When GeBrF (Aem2, no. 39) is calculated with r2SCAN+D4, the mass density is 4.09 g/cm3.
We ran r2SCAN+rVV10 on TlK₂Cl₃ (Cmcm, no. 63) and found that its mass density is 3.57 g/cm3, its signed distance to the hull of all other phases (positive above) is 13 meV atom⁻¹ and its cohesive energy is 3.27 eV atom⁻¹.
We ran r2SCAN+rVV10 on SnNaN (P6₃mc, no. 186) and found that its mass density is 5.01 g/cm3, its signed distance to the hull of all other phases (positive above) is -26 meV atom⁻¹ and its cohesive energy is 3.36 eV atom⁻¹.
When LiIn2AlCl6 (Fm-3m) is calculated with r2SCAN+rVV10, the mass density is 3.48 g/cm3, the signed distance to the hull of all other phases (positive above) is 28 meV atom⁻¹ and the cohesive energy is 3.42 eV atom⁻¹.
We ran r2SCAN+rVV10 on NbZrTe (P4/nmm, no. 129) and found that its mass density is 7.39 g/cm3, its cohesive energy is 5.68 eV atom⁻¹ and its DOS(EF) is 0.86 per eV per atom.
We ran PBE on Fe₂CaP₂ (I4/mmm, no. 139) and found that its mass density is 4.88 g/cm3, its signed distance to the hull of all other phases (positive above) is -101 meV atom⁻¹, its cohesive energy is 4.60 eV atom⁻¹ and its DOS(EF) is 0.38 per eV per atom.
When Mg3Nb2O8 (R-3m) is calculated with PBE, the mass density is 4.01 g/cm3, the signed distance to the hull of all other phases (positive above) is 50 meV atom⁻¹ and the cohesive energy is 6.03 eV atom⁻¹.
When SiBiPo₃ (R3̄, no. 148) is calculated with r2SCAN+rVV10, the mass density is 8.10 g/cm3, the signed distance to the hull of all other phases (positive above) is 14 meV atom⁻¹ and the cohesive energy is 3.01 eV atom⁻¹.
When CsGaI4 (I-42m) is calculated with r2SCAN+rVV10, the mass density is 3.94 g/cm3, the signed distance to the hull of all other phases (positive above) is 35 meV atom⁻¹ and the cohesive energy is 2.61 eV atom⁻¹.
When Cs₃TeCl (P6₃/mmc, no. 194) is calculated with r2SCAN+rVV10, the mass density is 4.30 g/cm3, the signed distance to the hull of all other phases (positive above) is 40 meV atom⁻¹ and the cohesive energy is 2.88 eV atom⁻¹.
We ran PBE on Be₅Li₂H₁₂ (C2, no. 5) and found that its mass density is 0.74 g/cm3, its signed distance to the hull of all other phases (positive above) is 23 meV atom⁻¹ and its cohesive energy is 2.71 eV atom⁻¹.
We ran r2SCAN+rVV10 on TiHg₂CaCl₆ (Fm3̄m, no. 225) and found that its mass density is 4.46 g/cm3, its signed distance to the hull of all other phases (positive above) is 143 meV atom⁻¹ and its cohesive energy is 3.30 eV atom⁻¹.